DFT results

We ran r2SCAN on Na4P4O8N4H4·2H2O (C2/c) and found that its 3p orbital population per P atom (occupied states) is 1.3, its occupied P 3p band center relative to the valence band maximum is -5.58 eV, its 2p orbital population per O atom (occupied states) is 5.1, its occupied O 2p band center relative to the valence band maximum is -2.65 eV, its 2p orbital population per N atom (occupied states) is 4.5 and its occupied N 2p band center relative to the valence band maximum is -4.34 eV.
We ran r²SCAN+rVV10 on SbBO3 (P-1) and found that its elastic stiffness constant C44 is 16.5 GPa, its elastic stiffness constant C55 is 12.3 GPa, its elastic stiffness constant C66 is 44.3 GPa, its elastic stiffness constant C14 is 4.0 GPa, its elastic stiffness constant C15 is -0.5 GPa and its elastic stiffness constant C16 is -6.6 GPa.
When AlGaSSe2 (Imm2) (1/1 SL) is calculated with LDA, the computed band gap is 1.68 eV.
When Y3NiPd2In3 (P-62m) is calculated with r2SCAN, the elastic stiffness constant C11 is 128 GPa, the elastic stiffness constant C12 is 74.3 GPa, the elastic stiffness constant C13 is 86.8 GPa, the elastic stiffness constant C33 is 101 GPa and the elastic stiffness constant C44 is 48.8 GPa.
We ran r2SCAN on Sc3MnIn3Ge2 (P-62m) and found that its 5p orbital population per In atom (occupied states) is 2.4, its centre of gravity of the occupied In 5p states with respect to the Fermi energy is -3.54 eV, its 4s orbital population per Ge atom (occupied states) is 1.3, its centre of gravity of the occupied Ge 4s states with respect to the Fermi energy is -9.00 eV, its 4p orbital population per Ge atom (occupied states) is 3.2 and its centre of gravity of the occupied Ge 4p states with respect to the Fermi energy is -3.09 eV.
When K2NpCl6 (C2/m) is calculated with r²SCAN+rVV10, the magnitude of ms(Np) with SOC is 2.71 μB and the total spin magnetization with SOC is 2.87 μB per formula unit.
When holes in the valence band of CaLaON (P4/mmm) is calculated with r²SCAN + SOC (remark: The undoped crystal's own electrons and holes change the coefficient by 10 μV/K or more up to 10¹⁹ per cm³ at 600 K and up to 10²⁰ at 900 K, and the second set's often at heavier doping and lower temperature too. Those values, of which some even have their sign reversed, hang on the gap, and on giving electrons and holes the same relaxation time. r2SCAN usually makes a gap too narrow. HSE06 gives these bands a gap of 0.90 eV), the 600 K Seebeck coefficient when doped to 1e+18 carriers per cubic centimeter is -8 μV/K, the 600 K Seebeck coefficient when doped to 1e+19 carriers per cubic centimeter is 310 μV/K, the 600 K Seebeck coefficient when doped to 1e+20 carriers per cubic centimeter is 209 μV/K and the 600 K Seebeck coefficient when doped to 1e+21 carriers per cubic centimeter is 93 μV/K.
When Ba2CaWN4 (Fddd) is calculated with HSE06, the computed band gap is 2.87 eV.